Calculated properties

compound & space group & system & method & remark & electronic specific heat coefficient Cel/T [mJ/(mol K²)] & measured \\
\hline
Co10 Mo1 Ta1 & R-3 & - & PBEsol+DMFT & - & 93.19 & - \\
Au1 Co2 Sc4 & R-3m & (0001) surface, 7.1 Å slab & PBEsol+DMFT & - & 16.604 & - \\
Cu3 Mo1 Ti4 & P4/mmm & - & PBEsol+DMFT & - & 47.440 & - \\
Ag3 Ni12 Sn1 & P4/mmm & - & PBEsol+DMFT & - & 182.9 & - \\
Co2 Ni1 Y3 & P4/mmm & (110) surface, 7.0 Å slab & PBEsol+DMFT & - & 32.922 & - \\
N4 V1 Zr4 & I4/m & (101) surface, 7.6 Å slab & PBEsol+DMFT & - & 22.626 & - \\
B1 Mn2 & I4/mcm & - & PBEsol+DMFT & - & 7.332 & B1 Mn2 (phase not stated): Sommerfeld coefficient 13.761 mJ/(mol K²) \\
SrZrRh2 & P4/mmm & - & PBEsol+DMFT & - & 3.648 & - \\
Hf3 Mn2 Pd1 & P4/mmm & (110) surface, 6.7 Å slab & PBEsol+DMFT & - & 68.76 & - \\
Cd1 Co4 Si3 & R3 & - & PBEsol+DMFT & - & 28.840 & - \\
Ag2CuAlSe4 & I-4 & +1.2% uniaxial strain along [001] & PBEsol+DMFT & - & 18.152 & - \\
Cr3GeP & Cmcm & - & PBEsol+DMFT & - & 17.770 & - \\
Ni7 V1 & Fm-3m & +2% (001) biaxial strain & PBEsol+DMFT & - & 51.496 & - \\
Nb1 O4 Sr2 & I4/mmm & [110] axis strained by +2%, remaining dimensions unchanged & PBEsol+DMFT & - & 12.992 & - \\
C1 Ca1 N1 Ni1 & - & (100)-oriented film, roughly 9 angstroms thick, using the ordered phase's crystallographic axes & PBEsol+DMFT & - & 2.664 & - \\
Co1 Ir6 Ru5 & Immm & (001) surface, 5.7 Å slab & PBEsol+DMFT & - & 71.08 & - \\
Al5 Co1 Ir4 & P4/mmm & - & PBEsol+DMFT & - & 7.38 & - \\
Se8 V1 W3 & P-6m2 & +0.8% (10-10) biaxial strain & PBEsol+DMFT & - & 15.10 & - \\
Ni3In2Te2 & C2/m & on the lattice of Ni3Bi2Te2 & PBEsol+DMFT & - & 12.075 & - \\
C1 Mo2 P2 Sr2 & C2/m & - & PBEsol+DMFT & - & 15.764 & - \\
1T-VS2 & P-3m1 & at 4.5 GPa & PBEsol+DMFT & - & 6.594 & - \\
infinite-layer CaCuO₂ & - & (100) in-plane biaxial strain of +3%, no out-of-plane cell relaxation & PBEsol+DMFT & - & 4.356 & - \\
D022 VPt₃ & - & - & PBEsol+DMFT & - & 15.244 & - \\
Hf3 Ru1 & Immm & - & PBEsol+DMFT & - & 8.984 & - \\
Fe2 Se4 Sr1 & I4/m & - & PBEsol+DMFT & - & 29.246 & - \\
Ta2Fe3Co & P63/mmc & (10-10) surface, 4.1 Å film & PBEsol+DMFT & - & 123.12 & - \\
Mo2 Se8 Sn1 V1 & P3m1 & - & PBEsol+DMFT & - & 24.78 & - \\
Cr2 Pt1 Rh1 & Cmmm & - & PBEsol+DMFT & not the ground state & 26.216 & - \\
gamma''-NbNi₃ & I4/mmm & ε_[001] = -2%, uniaxial & PBEsol+DMFT & - & 4.724 & - \\
Ir1 Mg1 Ni1 Sc1 & F-43m & - & PBEsol+DMFT & - & 3.100 & - \\
L12 NbZn₃ & - & - & PBEsol+DMFT & - & 3.632 & - \\
Ru3 Zn1 & Pmmm & - & PBEsol+DMFT & - & 10.768 & - \\